RbV5Se8 (C2/m)
functional: HSE06
calculated bandgap Eg for a single spin orientation: 1.59 eV

Sr4Hf3IrO12 (P-1, triclinic)
functional: r²SCAN
heat of formation: -3.2 eV per atom